| Compound | Space group | Theory | Remark | Result |
|---|---|---|---|---|
| Nb₂OS₅ | P1̄, triclinic | r2SCAN+rVV10 | - | total spin moment per formula unit 0.00 μB |
| Al₂Si₂O₇ | P2₁/c, monoclinic | DFT (r2SCAN) | - | total spin moment 0.00 μB/formula unit |
| LN-type zinc metastannate | - | DFT (r2SCAN) | - | net moment per formula unit 0.00 μB |
| Cr₆FePt₅ | Immm, orthorhombic | DFT-PBEsol | doubtful; another spin order may be lower | net moment per formula unit 3.71 μB |